## Cr2 O6 Sr3 (space group I4/mmm)
r²SCAN results
lowest ω_opt(Γ) (< 0 if imaginary): 88.79 1/cm

## Cs2TlCrI6 (space group Fm-3m)
r2SCAN + SOC results
μ_orb of Cr (spins ∥ [1 1 −1]): 0.053 Bohr magnetons
μ_orb of Cr (spins ∥ [1 −1 0]): 0.053 Bohr magnetons

## trigonal SiTe2(01-11) deposited on cubic NaBr(100)
r2SCAN+rVV10 with HSE06 band edges results
remark: this method failed a lab check: a barrier's change between two metals on one substrate
n-type Schottky barrier: 2.99 eV
p-type Schottky barrier: 2.35 eV

## Rh8 Sn1 Y3 (space group R3m)
r²SCAN results
spectral reflectance R(λ) at 450 nm: 55 %
spectral reflectance R(λ) at 550 nm: 66 %
spectral reflectance R(λ) at 633 nm: 71 %
spectral reflectance R(λ) at 650 nm: 71 %

## Tl2SnAs2O6 (space group P-3m1)
r2SCAN+rVV10 results
main component V_zz of the EFG tensor at Tl: -18.9 ×10²¹ V/m²
EFG asymmetry (Tl): 0.00
main component V_zz of the EFG tensor at Sn: 1.52 ×10²¹ V/m²
EFG asymmetry (Sn): 0.00
main component V_zz of the EFG tensor at As: -23.5 ×10²¹ V/m²
EFG asymmetry (As): 0.00

## Au2 Be1 (space group I4/mmm)
r²SCAN results
electronic density of states N(E_F) with SO coupling: 0.24 per eV per atom

## Sc3InN2 (space group P63/mmc), (10-11) surface
r2SCAN+rVV10 results
surface energy: 1.71 J/m^2

## O8 Si3 Sn1 (space group Immm)
r²SCAN results
calculated energy band gap: 4.52 eV

## Sc3RhIr2Sn3 (space group P-62m)
r²SCAN results
average QTAIM atomic volume of Sc: 10.7 Å³
average QTAIM atomic volume of Rh: 20.4 Å³
average QTAIM atomic volume of Ir: 26.2 Å³
average QTAIM atomic volume of Sn: 20.9 Å³

## N4 Pr2 Pu1 (space group Pbam)
r2SCAN shifted to the HSE06 gap results
remark: 4f levels left out
calculated onset energy in excess of the band gap E_g: 0.04 eV

## Mg3 Ru1 Sc4 (space group P4/mmm)
r²SCAN results
electronic density of states at the Fermi level N(E_F): 0.54 per eV per atom

## Cu2 Ge1 Mg1 Se4 (space group I-4)
WC results
m_e*: 0.07 m_e

## hexagonal MoSe2(0001) covered by tetragonal KAgO(101)
r2SCAN+rVV10 results
ideal work of separation: 0.245 J/m^2
minimum interfacial distance: 3.09 angstrom
potential step due to the interface dipole: -1.34 eV

## Ba3 Bi2 O16 P4 (space group C2/c)
r²SCAN results
Raman shift Δν̃ of the most intense peak: 287 1/cm
Raman peak area percent (strongest line): 27
scattering efficiency of the strongest Raman line: 140 ×10⁻⁹ per cm per sr
differential Raman cross section per unit volume summed over all lines: 540 ×10⁻⁹ per cm per sr
average ion-clamped dielectric constant: 3.24

## Pt6Zn8Ga (space group R-3)
r²SCAN results
hyperbolic spectral bandwidth Δ(ħω): 0.00 eV
interband ε_2 averaged over 800–2500 nm: 39

## tetragonal NiSi3P4(101)/orthorhombic BiTaO4(010) junction
r2SCAN+rVV10 with HSE06 band edges results
ΔE_v (NiSi3P4 relative to BiTaO4): 2.55 eV
ΔE_c (NiSi3P4 relative to BiTaO4): -0.75 eV